DFT results

C14 Laves phase YTc₂ / DFT-r2SCAN / R at λ = 450 nm 61 % / R at λ = 550 nm 63 % / R at λ = 633 nm 65 % / R at λ = 650 nm 65 %